Computed values

Q: What does PBE give for Heusler VNi₂Sn (space group Fm3̄m)?
A: The unit cell volume is 221.1 Å³ and the number of formula units Z is 4.

Q: What does HSE06 give for BaGeO3 (space group I41/a)?
A: The volume of the unit cell (160 atoms) is 2416 Å³ and the volume per atom is 15.10 Å³.

Q: What does PBEsol give for Ta₂Ge₃ (space group C2/m)?
A: The unit-cell volume (10 atoms) is 162.5 Å³.

Task: estimate the PBEsol result for Ti₂IrAl₅ (space group C2/m).
Answer: volume of the conventional unit cell (16 atoms) 243.0 Å³

Task: estimate the EAM (force field) result for Pd₃Ag (space group Pmm2).
Answer: volume of the unit cell (4 atoms) 61.05 Å³

Q: What does r2SCAN give for LuPu₂O₆ (space group Immm)?
A: The unit cell volume is 224.3 Å³ and the number of formula units Z is 2.

Task: estimate the r2SCAN result for Y₃Ni₄Ga₄ (space group I4̄3m).
Answer: volume of the conventional unit cell 384.1 Å³ and number of formula units Z 2

Task: estimate the r2SCAN+rVV10 result for SrTeO4 (space group P21/c).
Answer: unit-cell volume (Z = 4) 360.5 Å³

Task: estimate the PET-OMAD-S (machine-learned potential) result for MgCdZn₂Te₄ (space group P4̄2m).
Answer: unit-cell volume 246.3 Å³, number of atoms in the cell 8 and volume per atom 30.79 Å³

Q: What does r2SCAN+U give for MoO2 (space group Fm-3m)?
A: The unit-cell volume (12 atoms) is 120.4 Å³.

Task: estimate the r2SCAN+rVV10 result for PdAu (space group R3̄m).
Answer: volume of the unit cell (hexagonal axes, Z = 3) 95.58 Å³ and volume per atom 15.93 Å³

Q: What does r2SCAN give for Nb2CAs MAX phase (space group P63/mmc)?
A: The volume of the conventional unit cell is 115.0 Å³ and the number of formula units Z is 2.

Q: What does r2SCAN+SOC give for Zr3TiSi4 (space group Pm)?
A: The conventional cell volume is 135.9 Å³ and the number of formula units Z is 1.

Task: estimate the r2SCAN result for YSe₂ (space group Immm).
Answer: unit cell volume (Z = 4) 309.7 Å³ and volume per atom 25.81 Å³

Task: estimate the r2SCAN+rVV10 result for C (space group Immm).
Answer: unit cell volume (120 atoms) 1230 Å³ and volume per atom 10.25 Å³

Task: estimate the PBEsol result for PtNiGeSi (space group P2₁/m).
Answer: volume of the unit cell (8 atoms) 112.7 Å³ and volume per atom 14.09 Å³

Task: estimate the PBE result for ScCo2B (space group Fm-3m).
Answer: volume of the conventional unit cell (16 atoms) 174.9 Å³

Task: estimate the r2SCAN result for Co4CuAg5Al4 (space group P-1).
Answer: volume of the unit cell (14 atoms) 194.2 Å³

Task: estimate the vdW-DF3-opt1 result for HfS (space group I4₁md).
Answer: conventional cell volume 135.4 Å³ and number of atoms in the cell 8

Q: What does r2SCAN give for Ba₅GaBi₂ (space group I4/mcm)?
A: The unit cell volume (Z = 4) is 1379 Å³.

Task: estimate the r2SCAN result for L12 Ni₃Pt.
Answer: unit-cell volume 47.52 Å³, number of formula units Z 1 and volume per atom 11.88 Å³

Q: What does PET-OMat-S+D3(BJ) (machine-learned potential) give for PtS₂ (space group P6₃mc)?
A: The cell volume V is 110.0 Å³ and the number of formula units Z is 2.

Q: What does PBE give for Rb2ZrI6 (space group Fm-3m)?
A: The unit cell volume (36 atoms) is 1664 Å³.

Q: What does HSE06 give for YCuAsO (space group P4/nmm)?
A: The cell volume V (8 atoms) is 132.0 Å³.